We ran r2SCAN+rVV10 shifted to the HSE06 gap on KGaI4 (P21/c) and found that its direct optical absorption onset E_onset at 1 μm⁻¹ is 3.73 eV, its calculated excess of the optical onset over the energy gap is 0.18 eV, its direct optical absorption onset E_onset at 10 μm⁻¹ is 4.02 eV, its 589 nm absorption coefficient due to k-conserving transitions is 0.00 per μm and its theoretical maximum power conversion efficiency of a 0.5 μm thick solar cell from direct absorption is 0.5 %. We ran r2SCAN+U+rVV10 shifted to the HSE06 gap on HgMnBr4 (R-3m) and found that its direct optical absorption onset E_onset at 1 μm⁻¹ is 3.42 eV, its calculated excess of the optical onset over the energy gap is 0.34 eV, its direct optical absorption onset E_onset at 10 μm⁻¹ is 4.02 eV, its 589 nm absorption coefficient due to k-conserving transitions is 0.00 per μm and its theoretical maximum power conversion efficiency of a 0.5 μm thick solar cell from direct absorption is 1.7 %. We ran r2SCAN shifted to the HSE06 gap on Sn2P2S6 (Pc) and found that its direct optical absorption onset E_onset at 1 μm⁻¹ is 3.00 eV, its calculated excess of the optical onset over the energy gap is 0.18 eV, its direct optical absorption onset E_onset at 10 μm⁻¹ is 3.23 eV, its 589 nm absorption coefficient due to k-conserving transitions is 0.00 per μm and its theoretical maximum power conversion efficiency of a 0.5 μm thick solar cell from direct absorption is 4.6 %. We ran r2SCAN+rVV10 shifted to the HSE06 gap on Li2AgScBr6 (R3) and found that its direct optical absorption onset E_onset at 1 μm⁻¹ is 3.98 eV, its calculated excess of the optical onset over the energy gap is 0.14 eV, its direct optical absorption onset E_onset at 10 μm⁻¹ is 4.05 eV, its 589 nm absorption coefficient due to k-conserving transitions is 0.00 per μm and its theoretical maximum power conversion efficiency of a 0.5 μm thick solar cell from direct absorption is 0.0 %.